Calculated properties

Task: estimate the r²SCAN+rVV10 result for NaCuO2 (#12).
Answer: total spin moment 0.00 μB/formula unit